Simulation summary

- tetragonal Cs₂F₈KPa (I4̄m2): r2SCAN distance to the next conduction band 0.00 eV, hole mass 42 m_e, hole density of states mass 29 m_e, effective density of valence states at 300 K 3.8e+21 per cm³, distance to the next valence band 0.00 eV